Computed values

We ran r2SCAN+rVV10 with HSE06 band edges on Pnma Mg2SiO4(010) on P41212 SiO2(001) and found that its CBO (Mg$_2$SiO$_4$ − SiO$_2$) is 0.770 eV.